ordered Cd0.5Zn0.5Se (space group Pmn21), Al-on-Zn substitution, in the growth that favours it most; r2SCAN+rVV10 with HSE06 band edges; formation energy (charge +1, Fermi level at VBM): -1.25 eV; formation energy (charge 0, Fermi level at VBM): 0.58 eV